Calculated properties

1. Rb5AgBi2 (R-3m): r2SCAN+rVV10 calculated direct band gap 0.88 eV, calculated band gap with SOC 0.33 eV
2. F-43m CdSe(110) on I-42d AgInSe2(110): r2SCAN+rVV10 with HSE06 band edges (remark: not checked against measurements) valence band offset (CdSe relative to AgInSe$_2$) -0.32 eV, conduction band offset (CdSe relative to AgInSe$_2$) 0.19 eV
3. V$_6$GaAs (Pm$\bar{3}$): r²SCAN K$_0$ 193 GPa
4. Li$_4$Ge$_5$O$_{12}$ (P$\bar{1}$): r²SCAN electron effective mass 0.45 mₑ
5. Na2PbHfTe4 (P2/m, No. 10): r2SCAN+rVV10 energy above the hull (EAH) 31 meV per atom, cohesive energy 3.67 eV/atom, crystallographic density D$_x$ 6.37 g/cc, heat of formation with spin-orbit effects included -0.881 eV/atom
6. Sc$_3$Cu$_4$Ga$_4$ (Immm): r²SCAN mean atomic volume 16.0 Å3/atom
7. SrCaMgSbP (Cmc2$_1$): r2SCAN + spin-orbit coupling (remark: The undoped crystal's own electrons and holes change the coefficient by 10 μV/K or more up to 10¹⁸ per cm³ at 900 K, and the second set's often at heavier doping and lower temperature too. Those values hang on the gap, and on giving electrons and holes the same relaxation time. r2SCAN usually makes a gap too narrow. HSE06 gives these bands a gap of 1.39 eV) undoped thermopower at 600 K with ∇T along a -297 μV/K, undoped thermopower at 900 K with ∇T along a -205 μV/K, undoped thermopower at 600 K with ∇T along b -490 μV/K, undoped thermopower at 900 K with ∇T along b -353 μV/K, intrinsic Seebeck coefficient along the c axis at 600 K -252 μV/K, intrinsic Seebeck coefficient along the c axis at 900 K -195 μV/K
8. Ag$_2$CoCr$_2$S$_6$ (C2/m): r2SCAN + spin-orbit coupling magnetocrystalline anisotropy constant 0.15 MJ/m³, MCA energy 0.097 meV per magnetic atom, magnetocrystalline anisotropy field μ₀H_A 1.3 T, magnetic hardness parameter 1.57, upper limit of the energy product 15 kJ/m³, spin magnetization 0.27 T